{"compound": "orthorhombic Sc4SnBiN", "space_group": "Cmcm, #63", "method": "r²SCAN", "magnetisation [T]": 0.13, "spin polarisation at Fermi level [%]": 33}